crystal  space group  theory  remark  result  experiment
cubic MgSm2S4  #227  r2SCAN+rVV10  -  κL along a at 300 K (BTE, r2SCAN) 5.79 W/(m K); κph(300 K) parallel to b from the Peierls–Boltzmann equation at the r²SCAN level 5.79 W/(m K); lattice thermal conductivity along [001] at 300 K obtained by solving the BTE with r2SCAN force constants 5.79 W/(m K); MFP below which phonons contribute 50% of κ_lat at 300 K (r²SCAN, BTE) 78.0 nm; average lattice thermal conductivity κL at 300 K without isotope scattering (Boltzmann transport equation, r2SCAN) 5.93 W/(m K); four-phonon scattering rate of heat-carrying phonons normalized to their total rate at 300 K (Boltzmann equation, r2SCAN functional) 10.6 %  -
cubic CeO2  -  r2SCAN meta-GGA  -  κL along a at 300 K (BTE, r2SCAN) 13.95 W/(m K); κph(300 K) parallel to b from the Peierls–Boltzmann equation at the r²SCAN level 13.95 W/(m K); lattice thermal conductivity along [001] at 300 K obtained by solving the BTE with r2SCAN force constants 13.95 W/(m K); MFP below which phonons contribute 50% of κ_lat at 300 K (r²SCAN, BTE) 9.2 nm; average lattice thermal conductivity κL at 300 K without isotope scattering (Boltzmann transport equation, r2SCAN) 13.98 W/(m K); four-phonon scattering rate of heat-carrying phonons normalized to their total rate at 300 K (Boltzmann equation, r2SCAN functional) 4.6 %  thermal conductivity 12.1 W/(m K) (ceramic, 99+% pure, density 7.0 g/cm3)
defect chalcopyrite ZnGa2Te4  I-4  r2SCAN meta-GGA  -  κL along a at 300 K (BTE, r2SCAN) 5.44 W/(m K); κph(300 K) parallel to b from the Peierls–Boltzmann equation at the r²SCAN level 5.44 W/(m K); lattice thermal conductivity along [001] at 300 K obtained by solving the BTE with r2SCAN force constants 6.28 W/(m K); MFP below which phonons contribute 50% of κ_lat at 300 K (r²SCAN, BTE) 98.3 nm; average lattice thermal conductivity κL at 300 K without isotope scattering (Boltzmann transport equation, r2SCAN) 5.86 W/(m K); four-phonon scattering rate of heat-carrying phonons normalized to their total rate at 300 K (Boltzmann equation, r2SCAN functional) 7.8 %  -
monoclinic BiLaO4  #15  r2SCAN meta-GGA  -  κL along a at 300 K (BTE, r2SCAN) 5.39 W/(m K); κph(300 K) parallel to b from the Peierls–Boltzmann equation at the r²SCAN level 3.71 W/(m K); lattice thermal conductivity along [001] at 300 K obtained by solving the BTE with r2SCAN force constants 4.76 W/(m K); MFP below which phonons contribute 50% of κ_lat at 300 K (r²SCAN, BTE) 28.5 nm; average lattice thermal conductivity κL at 300 K without isotope scattering (Boltzmann transport equation, r2SCAN) 4.36 W/(m K); four-phonon scattering rate of heat-carrying phonons normalized to their total rate at 300 K (Boltzmann equation, r2SCAN functional) 5.0 %  -
monoclinic Tm2C2Te  #15  r2SCAN+rVV10  without scattering by electrons; metallic, and in good metals electrons carry most of the heat; the lattice part leaves out scattering by electrons, so may be too high  κL along a at 300 K (BTE, r2SCAN) 2.88 W/(m K); κph(300 K) parallel to b from the Peierls–Boltzmann equation at the r²SCAN level 2.15 W/(m K); lattice thermal conductivity along [001] at 300 K obtained by solving the BTE with r2SCAN force constants 2.50 W/(m K); average lattice thermal conductivity κL at 300 K without isotope scattering (Boltzmann transport equation, r2SCAN) 2.59 W/(m K); lattice thermal conductivity along the most conductive direction at 300 K (BTE, r2SCAN) 3.15 W/(m K)  -